When AuNi4Y (F-43m) (no spin) is calculated with r2SCAN meta-GGA, the computed band gap is 0.00 eV.